DFT results

Task: estimate the r²SCAN result for Y8GeP3Se4 (space group R-3m).
Answer: electrons per atom (filled shells, Y 4d) 2.0, electrons per atom (filled shells, Ge 4s) 1.3, band centre from the Fermi level (filled shells, Ge 4s) -8.56 eV, electrons per atom (filled shells, Ge 4p) 3.3, band centre from the Fermi level (filled shells, Ge 4p) -2.00 eV and electrons per atom (filled shells, P 3p) 4.0

Task: estimate the r²SCAN result for the Ba-Mg-Al compound Ba<sub>2</sub>Mg<sub>12</sub>Al<sub>7</sub> (space group P-3).
Answer: electrons per atom (filled shells, Ba 5p) 6.0, band centre from the Fermi level (filled shells, Ba 5p) -13.65 eV, electrons per atom (filled shells, Al 3p) 3.5 and band centre from the Fermi level (filled shells, Al 3p) -1.76 eV

Task: estimate the r²SCAN result for the Sr-Nb-Ir-Al compound SrNbIr<sub>2</sub>Al (space group I-4m2).
Answer: electrons per atom (filled shells, Nb 4d) 4.2, band centre from the Fermi level (filled shells, Nb 4d) -2.92 eV, electrons per atom (filled shells, Ir 5d) 8.1, band centre from the Fermi level (filled shells, Ir 5d) -3.26 eV, electrons per atom (filled shells, Al 3p) 2.2 and band centre from the Fermi level (filled shells, Al 3p) -3.61 eV

Q: What does r²SCAN give for LaRu3B2 (space group P6/mmm)?
A: The electrons per atom (filled shells, La 5d) is 2.1, the band centre from the Fermi level (filled shells, La 5d) is -2.61 eV, the electrons per atom (filled shells, La 4f) is 0.3, the band centre from the Fermi level (filled shells, La 4f) is -1.49 eV, the electrons per atom (filled shells, Ru 4d) is 7.2 and the band centre from the Fermi level (filled shells, Ru 4d) is -2.39 eV.

Task: estimate the r²SCAN+rVV10 result for C12H14CoN4O6S2 (space group P21/c).
Answer: electrons per atom (filled shells, Co 3d) 7.2, band centre from the valence band top (filled shells, Co 3d) -1.93 eV, electrons per atom (filled shells, C 2p) 2.4, band centre from the valence band top (filled shells, C 2p) -5.83 eV, electrons per atom (filled shells, O 2p) 4.7 and band centre from the valence band top (filled shells, O 2p) -5.40 eV

Task: estimate the r²SCAN result for Ti<sub>3</sub>TaAl<sub>2</sub>C<sub>2</sub> (titanium tantalum aluminum carbide) (space group P3m1).
Answer: electrons per atom (filled shells, Ti 3d) 2.8, band centre from the Fermi level (filled shells, Ti 3d) -2.24 eV, electrons per atom (filled shells, Ta 5d) 3.9, band centre from the Fermi level (filled shells, Ta 5d) -3.03 eV, electrons per atom (filled shells, Al 3p) 2.3 and band centre from the Fermi level (filled shells, Al 3p) -2.68 eV

Q: What does r²SCAN+U give for Rb3PuF6 (space group P21/c)?
A: The electrons per atom (filled shells, F 2p) is 5.7 and the band centre from the valence band top (filled shells, F 2p) is -5.00 eV.

Q: What does r²SCAN give for BaLaPt<sub>8</sub>B<sub>2</sub> (barium lanthanum platinum boride) (space group P6/mmm)?
A: The electrons per atom (filled shells, Pt 5d) is 9.0, the band centre from the Fermi level (filled shells, Pt 5d) is -3.38 eV, the electrons per atom (filled shells, B 2p) is 2.5 and the band centre from the Fermi level (filled shells, B 2p) is -5.25 eV.

Task: estimate the r²SCAN+rVV10 result for RbNaAgAs (space group P21/m).
Answer: electrons per atom (filled shells, Rb 4p) 6.0, band centre from the valence band top (filled shells, Rb 4p) -11.94 eV, electrons per atom (filled shells, Ag 4d) 9.8, band centre from the valence band top (filled shells, Ag 4d) -4.24 eV, electrons per atom (filled shells, As 4s) 1.8 and band centre from the valence band top (filled shells, As 4s) -9.73 eV

Task: estimate the r²SCAN result for Ba<sub>2</sub>KP<sub>5</sub>O<sub>15</sub> (space group Pc).
Answer: electrons per atom (filled shells, K 3p) 6.0, band centre from the valence band top (filled shells, K 3p) -10.77 eV, electrons per atom (filled shells, Ba 5p) 5.9, band centre from the valence band top (filled shells, Ba 5p) -9.74 eV, electrons per atom (filled shells, P 3p) 1.2 and band centre from the valence band top (filled shells, P 3p) -5.49 eV

Q: What does r²SCAN give for Zr2Ru5AlSi2 (space group P4/mbm)?
A: The electrons per atom (filled shells, Si 3p) is 2.6 and the band centre from the Fermi level (filled shells, Si 3p) is -4.48 eV.

Q: What does r²SCAN+rVV10 give for KNaPt(CN)<sub>4</sub>·3H<sub>2</sub>O (space group Cc)?
A: The electrons per atom (filled shells, K 3p) is 6.0, the band centre from the valence band top (filled shells, K 3p) is -13.05 eV, the electrons per atom (filled shells, Pt 5d) is 8.5, the band centre from the valence band top (filled shells, Pt 5d) is -4.09 eV, the electrons per atom (filled shells, C 2p) is 2.5 and the band centre from the valence band top (filled shells, C 2p) is -4.96 eV.